Computed values

According to r2SCAN, CaBi2F11 (Ibam) (remark: has imaginary modes; may be too low, without LO-TO splitting) has a maximum phonon frequency of 542 1/cm.